Computed values

compound  space group  method  cell volume (hexagonal axes) [Å³]  number of formula units Z
BaCaTe₂  R3̄m  PET-OMAD-S (machine-learned potential)  435.2  3